First-principles data

[r²SCAN] HfSe in P-6m2, No. 187, (10-11) face, terminated by Hf over Se: work function = 3.04 eV
[r²SCAN] Ni4PdAlP in P4/mmm, No. 123, (101) face, terminated by Ni over Ni and AlP: work function = 4.44 eV
[PBEsol] YScIr in Pnma, No. 62, (001) face, 4.3 Å film: work function = 2.80 eV
[r²SCAN] NbFe6Ge6 in P6/mmm, No. 191, (10-11) face, terminated by 2 Ge over 3 Fe: work function = 4.59 eV
[r²SCAN] Ta2Se3 in P21/m, No. 11, (10-1) face, terminated by Se over Se and Se: work function = 4.56 eV
[r²SCAN] Ir6Pd2B8Br3 in P-1, (001) surface: work function = 5.68 eV
[r²SCAN] La2Fe2P2N in C2/m, No. 12, (001) face: work function = 2.32 eV
[r²SCAN] Mn5Ir in Cmmm, (100) surface: work function = 4.18 eV
[r²SCAN] TbOsGa3 in Pm-3m, (100) surface, ending in 4 Ga over TbOs2: work function = 3.82 eV
[r²SCAN] Ti2InN MAX phase, (10-10) face: work function = 3.86 eV
[HSE06] Sc2ZrO in Cmmm, No. 65, (100) face, 7.2 Å film: work function = 3.68 eV
[r²SCAN] Ti3Ni4Zn in R-3m, No. 166, (0001) face, terminated by Zn over Ni: work function = 4.44 eV
[r²SCAN] Gd3GaN in Pm-3m, (210) surface: work function = 3.06 eV
[r²SCAN] AgAsSe in Pnma, No. 62, (100) face: work function = 4.69 eV
[HSE06] Ni6Zn2C in Fm-3m, (111) surface, 16.6 Å film: work function = 5.08 eV
[r²SCAN] cubic ZrC, (111) face, terminated by a half-occupied layer of Zr over C: work function = 2.54 eV; vs measured: ZrC (Fm-3m): work function 3.8 eV
[r²SCAN] Ca8In3 in P-1, No. 2, (010) face, terminated by a half-occupied layer of Ca over Ca2In: work function = 2.84 eV
[r²SCAN] IrRh2Ni2Al5 in R3m, No. 160, (11-20) face, 4.2 Å film: work function = 4.89 eV
[r²SCAN] MoCo3Al2 in P4/mmm, No. 123, (100) face, terminated by MoAl2 over 3 Co: work function = 3.91 eV
[r²SCAN] C15 YAl2, (100) face, terminated by a half-occupied layer of Al over Y: work function = 3.59 eV
[PBEsol] YMg2In3 in Pmmm, No. 47, (100) face: work function = 3.97 eV
[r²SCAN] BaGaGe in P63/mmc, No. 194, (0001) face, terminated by Ga over Ge: work function = 4.79 eV
[r²SCAN+rVV10] BaPt in P63/mmc, No. 194, (10-10) face: work function = 1.98 eV
[r²SCAN] LaYNiPd in Amm2, No. 38, (001) face, terminated by Y over Ni: work function = 2.79 eV
[r²SCAN] Li3PrBi2 in P-3m1, No. 164, (01-11) face, terminated by Li over Bi: work function = 3.54 eV
[r²SCAN] ScAgAu3 in Cm, (001) surface, ending in half a plane of Au over Au and Sc: work function = 4.61 eV
[HSE06+D3(BJ)] Nb3Te2 in I4/mmm, No. 139, sheet, 1 layer: work function = 3.79 eV
[HSE12s] IrNiCu2 in P4mm, No. 99, (110) face, 9.2 Å film: work function = 4.81 eV
[r²SCAN+rVV10] W2Mo8Cr in C2/m, No. 12, (100) face, 15.3 Å film: work function = 4.35 eV
[r²SCAN] Al2Ti5N3 in R-3m, No. 166, (0001) face, terminated by Al over Ti, N and Ti: work function = 4.01 eV
[r²SCAN] MgRhTeO6 in P-31c, No. 163, (0001) face, terminated by a half-occupied layer of Mg over 3 O: work function = 7.63 eV
[r²SCAN] Ca3Ir4Ge4 in I-43m, No. 217, (100) face, terminated by a half-occupied layer of Ca over 2 Ir: work function = 2.81 eV